First-principles data

| formula | space group | expt. | method | spin moment of Fe [μB] |
|---|---|---|---|---|
| szomolnokite (FeSO4·H2O) | No. 15 | - | BEEF-vdW | 3.40 |
| jamesonite (FePb4S14Sb6) | - | - | PBE0 | 3.50 |
| chalcopyrite copper iron disulfide | - | ordered moment 3.9 μB (chalcopyrite, for Fe) | DFT-PBEsol | 2.67 |